{"formula": "ordered Cs2CaTe1.5S0.5", "sg": "Cm, No. 8", "xc": "HSE06", "mean Te–neighbor distance (2 nearest neighbors) [Å]": 3.067, "mean S–neighbor distance (2 nearest neighbors) [Å]": 2.697}